First-principles data

cubic AuNi4Ti [No. 216], at a pressure of 10 GPa / PBEsol+DMFT / electronic heat capacity coefficient γ: 12.996 mJ/(mol K²)
VFe2C [Pna21] / PBEsol+DMFT / electronic heat capacity coefficient γ: 20.120 mJ/(mol K²)
hexagonal VMo3S8 [No. 187] / PBEsol+DMFT / electronic heat capacity coefficient γ: 11.95 mJ/(mol K²)
cubic Zn8Se7S [No. 216] / r2SCAN / isochoric heat capacity (50 K): 126 J/(mol K) / isochoric heat capacity (100 K): 258 J/(mol K) / isochoric heat capacity (200 K): 352 J/(mol K) / isochoric heat capacity (298 K): 376 J/(mol K) / isochoric heat capacity (600 K): 394 J/(mol K) / isochoric heat capacity (1000 K): 397 J/(mol K)
monoclinic Pd2RhSc8 [No. 12] / r2SCAN / energy above hull: 19 meV/atom / cohesive energy: 4.72 eV/atom / states at Fermi level: 0.87 per eV per atom / unenhanced Sommerfeld coefficient: 22.5 mJ/(mol K²) / density: 4.91 g/cm³
orthorhombic Pt2Ni3Co3 [No. 59], 2/2 superlattice / PBEsol+DMFT / electronic heat capacity coefficient γ: 140.40 mJ/(mol K²)
tetragonal V2BiScO8 [No. 119] / PBEsol / entropy at 298.15 K: 258.6 J/(mol K) / long-wavelength refractive index (mean over directions): 2.362 / birefringence (extraordinary less ordinary index): 0.273
Co56Fe23B21 glass / r2SCAN (remark: a learned potential made the glass) / vibrational entropy at 300 K: 3.02 k_B per atom / zero-point energy: 49.0 meV/atom
NiAs-type baria (BaO) / r²SCAN, quasi-harmonic to first order, at constant pressure, with the electrons' part, if any / heat capacity at constant pressure at 300 K by r2SCAN: 47.8 J/(mol K); vs observed: BaO (Fm-3m): heat capacity 47.78 J/(mol K)
tetragonal Ir5MoMg2B2 [No. 127] / r2SCAN / energy above hull: 39 meV/atom / cohesive energy: 6.15 eV/atom / states at Fermi level: 0.22 per eV per atom / unenhanced Sommerfeld coefficient: 5.1 mJ/(mol K²) / density: 14 g/cm³ / formation energy with spin-orbit coupling: -0.432 eV/atom
tetragonal Ga3AgAs2Se2 [No. 115] / r2SCAN / isochoric heat capacity (50 K): 68.0 J/(mol K) / isochoric heat capacity (100 K): 129.6 J/(mol K) / isochoric heat capacity (200 K): 176.0 J/(mol K) / isochoric heat capacity (298 K): 188.0 J/(mol K) / isochoric heat capacity (600 K): 196.8 J/(mol K) / isochoric heat capacity (1000 K): 198.4 J/(mol K)
monoclinic Al3Zn2 [No. 12] / r2SCAN / energy above hull: 59 meV/atom / cohesive energy: 2.68 eV/atom / states at Fermi level: 0.36 per eV per atom / unenhanced Sommerfeld coefficient: 4.20 mJ/(mol K²) / density: 4.48 g/cm³
monoclinic InBa2Ge3 [No. 8] / r2SCAN / energy above hull: 51 meV/atom / cohesive energy: 3.60 eV/atom / states at Fermi level: 0.43 per eV per atom / unenhanced Sommerfeld coefficient: 6.00 mJ/(mol K²) / density: 5.63 g/cm³
triclinic Pt6PdB3 [No. 1] / r2SCAN / energy above hull: 67 meV/atom / cohesive energy: 5.89 eV/atom / states at Fermi level: 0.37 per eV per atom / unenhanced Sommerfeld coefficient: 8.8 mJ/(mol K²) / density: 15.98 g/cm³ / formation energy with spin-orbit coupling: -0.179 eV/atom
B2 AlY / PET-OMAD-S (machine-learned potential) / mean linear thermal expansion coefficient at 300 K: 13.36 10⁻⁶/K / mean Grüneisen parameter at 300 K: 1.418 / heat capacity at constant pressure at 300 K: 47.44 J/(mol K) / entropy at 298.15 K: 66.04 J/(mol K)
tetragonal Al3MgSr2Ge4 [No. 115] / r2SCAN / energy above hull: 105 meV/atom / cohesive energy: 3.55 eV/atom / states at Fermi level: 0.27 per eV per atom / unenhanced Sommerfeld coefficient: 6.4 mJ/(mol K²) / density: 4.27 g/cm³
tetragonal Zr2MgGe2 [No. 127] / r2SCAN / energy above hull: 76 meV/atom / cohesive energy: 4.84 eV/atom / states at Fermi level: 0.38 per eV per atom / unenhanced Sommerfeld coefficient: 4.45 mJ/(mol K²) / density: 6.10 g/cm³
cubic ZnRh2Hf [No. 225] / PBEsol+DMFT / electronic heat capacity coefficient γ: 2.080 mJ/(mol K²)
MoMn2Al [Fm-3m], -1.5% biaxial strain in the (001) plane / PBEsol+DMFT / electronic heat capacity coefficient γ: 34.996 mJ/(mol K²)
rhombohedral Y2CO [No. 166] / r2SCAN / energy above hull: 8 meV/atom / cohesive energy: 6.62 eV/atom / states at Fermi level: 0.02 per eV per atom / unenhanced Sommerfeld coefficient: 0.20 mJ/(mol K²) / density: 5.57 g/cm³
Nb4NiSi [I422] / r2SCAN / energy above hull: 9 meV/atom / cohesive energy: 6.28 eV/atom / states at Fermi level: 0.83 per eV per atom / unenhanced Sommerfeld coefficient: 11.64 mJ/(mol K²) / density: 7.95 g/cm³
trigonal SnAuPdLa [No. 164] / r2SCAN / energy above hull: 51 meV/atom / cohesive energy: 4.50 eV/atom / states at Fermi level: 0.65 per eV per atom / unenhanced Sommerfeld coefficient: 6.16 mJ/(mol K²) / density: 10.05 g/cm³ / formation energy with spin-orbit coupling: -0.822 eV/atom
hocartite (SnFeAg2S4) / r2SCAN / isochoric heat capacity (50 K): 69.6 J/(mol K) / isochoric heat capacity (100 K): 120.0 J/(mol K) / isochoric heat capacity (200 K): 168.8 J/(mol K) / isochoric heat capacity (298 K): 184.0 J/(mol K) / isochoric heat capacity (600 K): 195.2 J/(mol K) / isochoric heat capacity (1000 K): 198.4 J/(mol K)
Pd2PtAu [P4/mmm] / r2SCAN / energy above hull: 24 meV/atom / cohesive energy: 4.38 eV/atom / states at Fermi level: 0.97 per eV per atom / unenhanced Sommerfeld coefficient: 9.16 mJ/(mol K²) / density: 16.06 g/cm³ / formation energy with spin-orbit coupling: -0.063 eV/atom